Computed values

[r²SCAN+rVV10] ordered TiSe0.5S1.5 in R-3m: energy above hull = 14 meV/atom, cohesive energy = 5.08 eV/atom, states at Fermi level = 0.07 per eV per atom, unenhanced Sommerfeld coefficient = 0.48 mJ/(mol K²), density = 3.63 g/cm³
[DFT (r2SCAN)] V10Si6C in P-31m: energy above hull = 0.0 meV/atom, cohesive energy = 5.53 eV/atom, states at Fermi level = 0.71 per eV per atom, unenhanced Sommerfeld coefficient = 28.4 mJ/(mol K²), density = 5.48 g/cm³
[PET-OMAD-S (machine-learned potential)] K4Li4Se3S in I4mm: mean linear thermal expansion coefficient at 300 K = 27.99 10⁻⁶/K, mean Grüneisen parameter at 300 K = 1.280, heat capacity at constant pressure at 300 K = 285.6 J/(mol K), entropy at 298.15 K = 400.4 J/(mol K)
[DFT (r2SCAN)] Ca2Ir5InB2 in P4/mbm: energy above hull = 70 meV/atom, cohesive energy = 5.99 eV/atom, states at Fermi level = 0.25 per eV per atom, unenhanced Sommerfeld coefficient = 5.9 mJ/(mol K²), density = 13.25 g/cm³, formation energy with spin-orbit coupling = -0.507 eV/atom
[DFT (r2SCAN)] Y2RhIr in P4/mmm: energy above hull = 12 meV/atom, cohesive energy = 6.08 eV/atom, states at Fermi level = 0.44 per eV per atom, unenhanced Sommerfeld coefficient = 4.12 mJ/(mol K²), density = 9.86 g/cm³, formation energy with spin-orbit coupling = -0.865 eV/atom
[DFT (r2SCAN)] TiTa3Se6 in P6322: energy above hull = 0.0 meV/atom, cohesive energy = 5.43 eV/atom, states at Fermi level = 0.15 per eV per atom, unenhanced Sommerfeld coefficient = 3.6 mJ/(mol K²), density = 8.60 g/cm³, formation energy with spin-orbit coupling = -1.054 eV/atom
[DFT (r2SCAN)] W2Ir3B5 in Imm2: energy above hull = 0.0 meV/atom, cohesive energy = 7.20 eV/atom, states at Fermi level = 0.27 per eV per atom, unenhanced Sommerfeld coefficient = 6.3 mJ/(mol K²), density = 15.59 g/cm³, formation energy with spin-orbit coupling = -0.362 eV/atom
[DFT (r2SCAN)] Sr2MgAg7 in P-4m2: energy above hull = 66 meV/atom, cohesive energy = 2.70 eV/atom, states at Fermi level = 0.45 per eV per atom, unenhanced Sommerfeld coefficient = 10.7 mJ/(mol K²), density = 6.78 g/cm³
[DFT (r2SCAN)] Zr8FeIr3 in C222: energy above hull = 52 meV/atom, cohesive energy = 6.51 eV/atom, states at Fermi level = 0.79 per eV per atom, unenhanced Sommerfeld coefficient = 22.4 mJ/(mol K²), density = 9.38 g/cm³, formation energy with spin-orbit coupling = -0.548 eV/atom
[DFT (r2SCAN)] CaNbF6 in P-1: vibrational entropy (50 K) = 33.6 J/(mol K), vibrational entropy (100 K) = 86.4 J/(mol K), vibrational entropy (200 K) = 176.0 J/(mol K), vibrational entropy (298 K) = 240.8 J/(mol K), vibrational entropy (600 K) = 369.6 J/(mol K), vibrational entropy (1000 K) = 468.8 J/(mol K)
[DFT (r2SCAN)] ZrMn3Pd12 in P4/mmm: energy above hull = 5 meV/atom, cohesive energy = 4.52 eV/atom, states at Fermi level = 0.62 per eV per atom, unenhanced Sommerfeld coefficient = 23.5 mJ/(mol K²), density = 10.49 g/cm³
[DFT (r2SCAN)] Ag2InGeS4 in I-4: energy above hull = 108 meV/atom, cohesive energy = 3.31 eV/atom, states at Fermi level = 0.42 per eV per atom, unenhanced Sommerfeld coefficient = 7.84 mJ/(mol K²), density = 4.59 g/cm³
[PET-OMAD-S (machine-learned potential)] Zr3In in Pm-3n: lowest optical phonon at the zone centre (negative if imaginary) = 81.13 cm⁻¹, mean linear thermal expansion coefficient at 300 K = 11.81 10⁻⁶/K, mean Grüneisen parameter at 300 K = 1.797, heat capacity at constant pressure at 300 K = 98.88 J/(mol K), entropy at 298.15 K = 162.76 J/(mol K)
[DFT (r2SCAN)] NbW4Si10 in I4/mmm: energy above hull = 20 meV/atom, cohesive energy = 6.00 eV/atom, states at Fermi level = 0.15 per eV per atom, unenhanced Sommerfeld coefficient = 5.4 mJ/(mol K²), density = 9.01 g/cm³, formation energy with spin-orbit coupling = -0.318 eV/atom
[self-consistent phonons (a learned potential corrected by r²SCAN+rVV10, on DFT's structure as the potential relaxed it when warm)] Tl2ReTcS4 in P1, temperature: 300: vibrational free energy at 300 K by SCPH in a potential corrected to r2SCAN = -23.2 meV per atom, vibrational entropy at 300 K by SCPH in a potential corrected to r2SCAN = 280.0 J/(mol K), anharmonicity σ, without zero-point motion, at 300 K by SCPH in a potential corrected to r2SCAN = 0.18
[PBEsol+DMFT] NiCu5 in P2/m: electronic heat capacity coefficient γ = 7.692 mJ/(mol K²)
[r²SCAN+U+rVV10] Sn2MoF8 in P-1: isochoric heat capacity (50 K) = 72 J/(mol K), isochoric heat capacity (100 K) = 140 J/(mol K), isochoric heat capacity (200 K) = 209 J/(mol K), isochoric heat capacity (298 K) = 239 J/(mol K), isochoric heat capacity (600 K) = 264 J/(mol K), isochoric heat capacity (1000 K) = 271 J/(mol K)
[r²SCAN+rVV10] La6Bi2ON in Fm-3m: energy above hull = 77 meV/atom, cohesive energy = 5.27 eV/atom, states at Fermi level = 0.89 per eV per atom, unenhanced Sommerfeld coefficient = 21.0 mJ/(mol K²), density = 8.17 g/cm³, formation energy with spin-orbit coupling = -1.441 eV/atom
[DFT (r2SCAN)] AgGa3Al in Pmma: energy above hull = 102 meV/atom, cohesive energy = 2.91 eV/atom, states at Fermi level = 0.30 per eV per atom, unenhanced Sommerfeld coefficient = 3.50 mJ/(mol K²), density = 6.35 g/cm³
[r²SCAN+rVV10] B3 MgSe: isochoric heat capacity (50 K) = 14.0 J/(mol K), isochoric heat capacity (100 K) = 28.0 J/(mol K), isochoric heat capacity (200 K) = 41.4 J/(mol K), isochoric heat capacity (298 K) = 45.8 J/(mol K), isochoric heat capacity (600 K) = 48.8 J/(mol K), isochoric heat capacity (1000 K) = 49.4 J/(mol K) [experiment: MgSe (rock salt, Fm-3m): heat capacity = 47.98 J/(mol K) (298 K)]
[DFT (r2SCAN)] LaFe2B2 in I4/mmm: energy above hull = 70 meV/atom, cohesive energy = 5.37 eV/atom, states at Fermi level = 0.45 per eV per atom, unenhanced Sommerfeld coefficient = 5.35 mJ/(mol K²), density = 6.61 g/cm³
[DFT (PBEsol)] Cd2TeSe in P-4m2: mean Grüneisen parameter at 300 K = 0.481, heat capacity at constant pressure at 300 K = 97.08 J/(mol K), entropy at 298.15 K = 181.80 J/(mol K)
[DFT (r2SCAN)] Nb2FePt9 in P4/mmm: energy above hull = 34 meV/atom, cohesive energy = 6.27 eV/atom, states at Fermi level = 0.27 per eV per atom, unenhanced Sommerfeld coefficient = 7.8 mJ/(mol K²), density = 17.97 g/cm³, formation energy with spin-orbit coupling = -0.528 eV/atom
[DFT (r2SCAN)] LaMnZn11 in C2/m: energy above hull = 45 meV/atom, cohesive energy = 2.00 eV/atom, states at Fermi level = 0.24 per eV per atom, unenhanced Sommerfeld coefficient = 7.3 mJ/(mol K²), density = 7.34 g/cm³